Computed values

CoFe$_{2}$Mn (No. 139), Cu at infinite dilution / DFT-r2SCAN / heat of solution of Cu: -0.17 eV / heat of solution of Cu at saturation: 0.05 eV / change of volume by one atom of Cu: 1.3 Å³ / excess of the heat at saturation over that from the element: 0.22 eV
Zr$_{5}$CN$_{4}$ (No. 194), Cu at infinite dilution / DFT-r2SCAN / heat of solution of Cu: 1.85 eV / heat of solution of Cu at saturation: 1.85 eV / change of volume by one atom of Cu: -0.9 Å³ / excess of the heat at saturation over that from the element: 0.00 eV